Calculated properties

Within GGA-PBEsol, Rh4Si2Y [No. 62] is found to have an electron phonon coupling lambda of 0.27, a three lowest branches share of lambda of 13 %, a superconducting temperature of 0.00 K, a superconducting temperature anisotropic of 0.00 K, a Sommerfeld coefficient with phonon enhancement of 7.9 mJ/(K² mol of formula units) and a states of both spins at Fermi level of 0.38 per eV per atom.
Within r2SCAN + spin-orbit coupling, AgHg2InTe4 [No. 121] (remark: The undoped crystal's own electrons and holes change the coefficient by 10 μV/K or more up to 10¹⁹ per cm³ at 300 K, up to 10¹⁹ at 600 K and up to 10²⁰ at 900 K, and the second set's often at heavier doping and lower temperature too. Those values, of which some even have their sign reversed, hang on the gap, and on giving electrons and holes the same relaxation time. r2SCAN usually makes a gap too narrow. HSE06 gives these bands a gap of 0.25 eV) is found to have a undoped conductivity over relaxation time (a, 300 K) of 0.42 ×10¹⁸ per Ω m s, a undoped conductivity over relaxation time (a, 600 K) of 1.2 ×10¹⁸ per Ω m s, a undoped conductivity over relaxation time (a, 900 K) of 2.2 ×10¹⁸ per Ω m s, a undoped conductivity over relaxation time (c, 300 K) of 0.46 ×10¹⁸ per Ω m s, a undoped conductivity over relaxation time (c, 600 K) of 1.2 ×10¹⁸ per Ω m s and a undoped conductivity over relaxation time (c, 900 K) of 2.2 ×10¹⁸ per Ω m s.
CuLaOP [No. 129] was studied in r²SCAN, where its quadrupole coupling size (Cu) equals 1.60 MHz, its highest NQR line (Cu) equals 0.798 MHz, its field gradient Vzz (P) equals 0.33 ×10²¹ V/m², its field gradient's asymmetry (P) equals 0.00, its field gradient Vzz (O) equals 1.03 ×10²¹ V/m² and its field gradient's asymmetry (O) equals 0.00.
Within TM, AgAu4 [No. 139] is found to have an energy of formation of 0.0 eV/atom.
Pd3Si8Ti [No. 221] was studied in GGA-PBEsol, where its density of states within about 0.4 eV of the Fermi level equals 0.403 states/eV per atom, its elastic constant C11 equals 128.7 GPa, its elastic constant C12 equals 129.5 GPa and its elastic constant C44 equals 3.39 GPa.
Within r²SCAN, CoLaSb3 [No. 57] is found to have a magnetisation of 0.060 T and a spin polarisation at Fermi level of 9 %.
As4GeSr4 [No. 218] was studied in r2SCAN+rVV10, where its electrons per atom (filled shells, Ge 4s) equals 1.3, its band centre from the valence band top (filled shells, Ge 4s) equals -9.45 eV, its electrons per atom (filled shells, Ge 4p) equals 2.6, its electrons per atom (filled shells, As 4s) equals 1.7, its band centre from the valence band top (filled shells, As 4s) equals -9.66 eV and its electrons per atom (filled shells, As 4p) equals 4.5.
Au2BiIn2 [No. 36] was studied in r²SCAN, where its states at the Fermi level equals 0.34 per eV per atom.
Within MS1, CuNi4Rh3 [No. 123] (same cell size and shape as Rh3CuAl4) is found to have a net moment of 0.4 μB/atom.
Ag2CdSnSSe3 [Aem2] was studied in GGA-PBEsol, where its energy of formation equals -0.3 eV/atom.
GaVF4 [C2/c] was studied in r2SCAN+U, where its bulk over shear modulus equals 1.41, its longitudinal sound speed equals 4.25 km/s, its transverse sound speed equals 2.56 km/s, its mean sound speed equals 2.83 km/s, its Debye temperature equals 352 K and its minimum lattice thermal conductivity equals 0.91 W/(m K).
CoNb4Si [No. 124] was studied in r²SCAN, where its density equals 7.97 g/cm³, its energy above competing phases equals 25 meV/atom, its cohesive energy equals 6.20 eV/atom and its states at Fermi level equals 0.87 per eV per atom.
silicon carbide [No. 82] was studied in MS2, where its mean electron mass equals 0.29 m_e. As measured, SiC (α, wurtzite, P63mc) has an electron mass of 0.6 m_e.
F6MnMoNa [No. 163] was studied in r2SCAN+U, where its hole mass (along c) equals 20 m_e.
C3Nb2Ti2 [No. 12] was studied in r²SCAN, where its density equals 6.25 g/cm³, its energy above competing phases equals 11 meV/atom, its cohesive energy equals 7.25 eV/atom and its states at Fermi level equals 0.32 per eV per atom.
Within r2SCAN + spin-orbit coupling, holes in BaLaAlO4 [P212121] is found to have a Seebeck coefficient at 900 K (doping 1e+18 per cm³) of 843 μV/K, a Seebeck coefficient at 900 K (doping 1e+19 per cm³) of 645 μV/K, a Seebeck coefficient at 900 K (doping 1e+20 per cm³) of 447 μV/K and a Seebeck coefficient at 900 K (doping 1e+21 per cm³) of 249 μV/K.
the GeMg2N4Si (010) surface [No. 31] (film thickness 11.4 Å) was studied in GGA-PBEsol, where its surface ionization energy equals 4.4 eV.
Within r2SCAN+rVV10 with HSE06 band edges, a Nd2O2S(01-11)/Si(100) stack (remark: 4f levels left out) is found to have a valence offset (film less substrate) of -2.38 eV and a conduction offset (film less substrate) of 0.401 eV.
Within r²SCAN, ordered Hg0.5Zn0.5Se [No. 122] is found to have a shear modulus of 21 GPa and a Young's modulus of 56 GPa.
Ga7AlP8 [F-43m] was studied in HSE, where its net moment equals 0.0 μB/atom.
AuSmSn [No. 186] was studied in r²SCAN, where its energy of formation equals -0.9 eV/atom.
Within r²SCAN, BS6Y3 [No. 36] is found to have a hole mass (along c) of 0.61 m_e, a hole mass (along a) of 12 m_e and a hole mass (along b) of 29 m_e.
BaCaFeSe3 [No. 63] was studied in HSE, where its calculated least direct gap equals 2.50 eV.
Within HSE, P2ScY [No. 166] is found to have a calculated band gap of 0.0 eV.
Within r²SCAN, Sn on amorphous SiO2 (remark: a learned potential made the glass) is found to have an effective work function of 4.13 eV, a work function of the parted electrode of 4.24 eV and a unrelaxed work of separation of 0.037 J/m².
Ga2TeS2 [Cc] was studied in r2SCAN+rVV10, where its mean Bader basin volume (Ga) equals 14.4 Å³, its mean Bader basin volume (Te) equals 36.2 Å³ and its mean Bader basin volume (S) equals 29.6 Å³.
NaUS3 [P21/m] was studied in r2SCAN+rVV10 shifted to the HSE06 gap, where its refractive index at 589 nm (at 39° from c) equals 2.31, its refractive index at 589 nm (nearly perpendicular to the ac plane) equals 2.69 and its refractive index at 589 nm (at 49° from a) equals 2.74.
CrGe2Zr [No. 55] was studied in r²SCAN, where its nearest neighbours (Cr–Ge) equals 2.50 Å, its nearest neighbours (Ge–Ge) equals 2.51 Å and its nearest neighbours (Zr–Ge) equals 2.78 Å.
a δ-NbN(100)/TiC(100) junction was studied in r2SCAN+rVV10, where its work of separation equals 4.05 J/m², its shortest distance across equals 2.18 Å and its contact potential equals -1.27 eV.
Within r²SCAN, AsTi3 [No. 86] is found to have a states at the Fermi level per eV per atom of its element (Ti 3d) of 0.73, a states at the Fermi level per eV per atom of its element (As 4s) of 0.003 and a states at the Fermi level per eV per atom of its element (As 4p) of 0.038.
C10H13Cl3N4Ni [No. 9] was studied in r2SCAN+rVV10, where its site moments (Ni) equals 1.54 μB.
Within r2SCAN with HSE06 band edges, the point defect V_Er in ErNaO2 [No. 15] (at (0, 0.31, 0.25) on a 4e lattice site) (remark: further charges may be stable) is found to have an emission width at 300 K (electron capture at charge -2) of 0.67 eV.